| compound | symmetry | theory | remark | result |
|---|---|---|---|---|
| olivine lithium magnesium orthophosphate | - | DFT (LDA) | - | conventional cell volume (Z = 4) 268.2 Å³ |
| monoclinic Ni-Al compound Ni3Al4 | C2/m | DFT-PBEsol | - | unit cell volume 172.9 Å³; number of formula units Z 2; volume per atom 12.35 Å³ |
| orthorhombic magnesium palladium oxide (Mg2PdO4) | Cmmm | DFT (LDA) | - | cell volume V (Z = 2) 149.0 Å³ |
| tetragonal Ni-Ir compound NiIr2 | P4/mmm | DFT-r2SCAN | - | volume of the conventional unit cell 78.12 Å³; number of atoms in the cell 6 |
| IrNi2Si6 | P-3m1 | SevenNet-0 (machine-learned potential) | - | volume of the unit cell (Z = 1) 126.9 Å³ |
| monoclinic Sr-Ag-Al-Sn compound Sr6Ag3Al2Sn | C2 | DFT-r2SCAN | - | unit cell volume 795.9 Å³; number of formula units Z 2; volume per atom 33.16 Å³ |
| monoclinic TaI3Br | C2/m | r2SCAN+rVV10 | - | unit cell volume (20 atoms) 692.8 Å³ |
| monoclinic Mo-Cu-Cd compound Mo7CuCd2 | C2/m | DFT-r2SCAN | - | conventional cell volume 657.2 Å³; number of formula units Z 4 |
| monoclinic In4Ga2SbP5 | C2/m | PET-OMat-S (machine-learned potential) | - | unit cell volume 504.8 Å³; number of formula units Z 2 |
| Nb4CoGa | P4/nbm | DFT-r2SCAN | - | unit-cell volume (12 atoms) 196.4 Å³; volume per atom 16.37 Å³ |
| cubic Co-Au-Al compound CoAuAl | F-43m | EAM (force field) | not the ground state | volume of the conventional unit cell (12 atoms) 207.9 Å³ |
| FeCoF4 | Cmmm | vdW-DF-C09 | - | cell volume 139.6 Å³; number of atoms in the cell 12 |